Computed values

Task: estimate the PBE result for Bi substituting for Sb (site 1 of 2) in Ge2Sb2Te5 in Cm (1 in 8).
Answer: substitution energy -0.19 eV

Q: What does r2SCAN+D4 give for C₅H₃N₂Cl₅ in #1?
A: The average volume per atom is 15.7 Å^3/atom.